Cu4TaO4 [C2221] was studied in r2SCAN meta-GGA, where its unit-cell volume (72 atoms) equals 915.8 Å³. half-Heusler TiNiSn [F-43m] was studied in HSE06 hybrid DFT, where its unit-cell volume equals 203.6 Å³, its number of formula units Z equals 4 and its volume per atom equals 16.97 Å³. Tl3YBi2S6 [C2/m] was studied in r2SCAN+rVV10, where its unit-cell volume equals 634.8 Å³, its number of formula units Z equals 2 and its volume per atom equals 26.45 Å³. ZrSiC2 [P3m1] was studied in r2SCAN meta-GGA, where its unit-cell volume (Z = 3) equals 160.0 Å³. Within GGA-PBEsol, Sr2ZrHfO6 [Pmm2] is found to have a unit-cell volume of 139.8 Å³ and a number of atoms in the cell of 10. Within r2SCAN+rVV10, Nd2NCl3 [Pbcn] is found to have a unit-cell volume (24 atoms) of 571.0 Å³ and a volume per atom of 23.79 Å³. Within r2SCAN meta-GGA, NiCu3Au4 [P4/mmm] is found to have a unit-cell volume (Z = 1) of 115.0 Å³. Within PBE+D3(BJ), AlB3N4 [Imm2] is found to have a unit-cell volume of 157.7 Å³ and a number of formula units Z of 2. Within r2SCAN meta-GGA, Li2Ba2MoO6 [C2/m] is found to have a unit-cell volume of 289.7 Å³ and a number of formula units Z of 2. C3Si4Ge7 [R3m] was studied in PET-MAD-S 1.6 (machine-learned potential), where its unit-cell volume (hexagonal axes) equals 722.0 Å³ and its number of atoms in the cell equals 42. GdNiSb [F-43m] was studied in r2SCAN meta-GGA, where its unit-cell volume (12 atoms) equals 259.1 Å³. Within GGA-PBE, Sm3Ir2Pt2Al4 [Immm] is found to have a unit-cell volume (Z = 2) of 429.9 Å³ and a volume per atom of 19.54 Å³.